First-principles data

crystal  space group  case  functional  remark  result
γ-CaSO4  #180  holes  r2SCAN + spin-orbit coupling  -  thermopower S with 1e+18 carriers/cm³ at 600 K 759 μV/K; thermopower S with 1e+19 carriers/cm³ at 600 K 561 μV/K; thermopower S with 1e+20 carriers/cm³ at 600 K 364 μV/K; thermopower S with 1e+21 carriers/cm³ at 600 K 173 μV/K
Fr4MnCl6  #139  (001) face, alternative termination, non-spin-polarized  r2SCAN+U+rVV10  -  surface formation energy 0.16 J m⁻²
ordered HgTe0.8S0.2  #160  Te 3d core-level photoemission, reference: NiTe2, in space group 164  DFT-r2SCAN  -  Fermi-level-referenced binding energy (BE) 572.41 eV; binding energy shift ΔEB -0.21 eV; core-level binding energy shift due to initial-state effects -0.63 eV; BE shift due to core-hole screening 0.42 eV
La3MgAlTe7  #173  -  r2SCAN+rVV10  -  bulk modulus K 40 GPa
Hf0.18Ti0.07Te0.75O2 glass  -  -  r2SCAN+rVV10  a learned potential made the glass; this method failed its lab check; its conductivities tend to be low  κAF(300 K) 0.529 W/(m K); heat diffusivity at room temperature 0.253 mm²/s
Ag2ZnSnTe3S  Cm  -  r2SCAN+rVV10  -  occupied S 3p band center relative to the Fermi level -3.91 eV
MgHf2Ir2  #127  -  DFT-r2SCAN  -  ⟨q_Bader⟩(Mg) 1.45 e; ⟨q_Bader⟩(Hf) 1.67 e; ⟨q_Bader⟩(Ir) -2.40 e
BaPd4Al8  #139  -  DFT-r2SCAN  -  ΔEf -0.61 eV/atom
YbNi4P2  P42/mnm  -  DFT-r2SCAN  -  occupied P 3p band center relative to the Fermi level -5.00 eV
hcp Co  #194  substitutional aluminum atom (AlCo), 1/36 substitution  DFT (LDA)  doubtful  net magnetic moment of the simulation cell (spin only) 52.84 Bohr magnetons
Mg2LiY  #123  superlattice with 1/1 periodicity  DFT-HSE06  -  bulk modulus K 33 GPa
YRhInAl4  #123  -  DFT-r2SCAN  -  absorption cross section per unit volume of a small sphere in water from 400 to 700 nm 14 μm²/μm³; absorption cross section per unit volume of a small sphere in water from 700 to 1350 nm 6.5 μm²/μm³
LaSnSbO6  #149  -  DFT-r2SCAN  -  calculated energy gap 4.00 eV
AuBi  Fm-3m  (110) surface, 6.2 Å film  HISS+SOC  doubtful: the k-mesh, or the interpolation on it, may be too coarse  vacuum work function 4.32 eV
IrPdNi4Ge4Si2  #107  +1.6% (100) biaxial strain  DFT-r2SCAN  -  lattice parameter c 11.63 Å; density 8.696 g/cm3; mean nearest-neighbour (NN) spacing 2.381 Å; shortest bond length from Si to its first coordination sphere 2.310 Å; longest Si–X distance (X = first-shell neighbor) 2.740 Å; out-of-plane strain ε⊥ for the (100) orientation -1.578 %
CsTlSiSeS2  #12  -  r2SCAN+rVV10  -  calculated direct band gap 2.94 eV; calculated band gap with SOC 2.60 eV